UCa₃O₆ in R3̄ was studied in HSE06 with spin-orbit coupling, on the junction's k-mesh, where its calculated band gap of the junction's crystal, with spin-orbit coupling equals 3.80 eV.
Mg4InGa3Sb4Se4 in Pm (donors: 5, acceptors: 5, bias: 0.3) was studied in HSE06 with spin-orbit coupling, on the junction's k-mesh, where its calculated band gap of the junction's crystal, with spin-orbit coupling equals 1.40 eV.